DFT results

compound  symmetry  case  method  remark  result
LuInI₆  C2  -  r2SCAN  -  band gap E_g neglecting spin-orbit coupling (r2SCAN) 1.86 eV
ZnN₂F₂  C2/m  Ga dopant on a Zn site, site fraction 1/7  rVV10  doubtful: the cell isn't fully relaxed  energy of substitution 1.2 eV
BaBi₃  C2/m  -  r2SCAN+rVV10  -  450 nm reflectance 56 %; 550 nm reflectance 55 %; 633 nm reflectance 53 %; 650 nm reflectance 53 %
Li₄SmTm₃Te₈  R3̄m  -  r2SCAN+rVV10  -  m* of holes parallel to the (001) plane 0.77 m₀; hole effective mass along the c axis 0.38 m₀
Ce₂Co₃Si₅  Ibam  -  r2SCAN  -  single-crystal elastic constant C44 109 GPa; single-crystal elastic constant C55 99.3 GPa; single-crystal elastic constant C66 117 GPa
BaVSSe₂  Amm2  ISPIN = 1  vdW-DF-cx  doubtful: the average over energy may be far from the value at the Fermi level itself, and can even change the other way  DOS near E_F (about ±0.2 eV) 0.836 states/eV per atom
HfIr₄Sn₆  I4̄2m  -  r2SCAN  -  spectral position of the reflectivity minimum 580 nm; R_min at the reflectivity dip 37 %
Ti₃VSiC₂  Cmcm  in the unit cell of HfTi₃SiC₂  vdW-DF3-opt2  -  DOS near E_F (about ±0.4 eV) 0.538 states/eV per atom
Sc₃Zr₅  Pmm2  -  r2SCAN  -  partial DOS of Sc 3d states at E_F per eV and Sc atom 0.74; partial DOS of Zr 4d states at E_F per eV and Zr atom 0.69
Sc₄Te₃Se  Cmmm  -  r2SCAN+rVV10  -  degree of elongation of the equilibrium particle shape 1.01; flatness of the crystal's equilibrium form 1.09; percentage of total facet area from the dominant form in the equilibrium morphology 61 %; Wulff-shape surface energy Σγ_hkl A_hkl/ΣA_hkl 0.594 J m-2; energy of formation for a particle 5 nanometres in size -1.298 eV per atom; Wulff shape sphericity Ψ 0.81
MgPt₂Si₂  C2/m  -  r2SCAN  -  L* (CIELAB colour) 74; colour parameter a* 0.00; CIE b* 4; chroma C* 4
BaSr₂In₄Se₅  P3̄m1  -  r2SCAN+rVV10  -  total magnetic moment per atom 0.0 μ_B/atom